Simulation summary

BaYPt4 (space group F-43m) by DFT-PBEsol → cell volume V 463.3 Å³, number of formula units Z 4
Ca₃Al₂Ge₂ (space group Immm, No. 71) by DFT-r2SCAN → cell volume V 346.6 Å³, number of atoms in the cell 14, volume per atom 24.76 Å³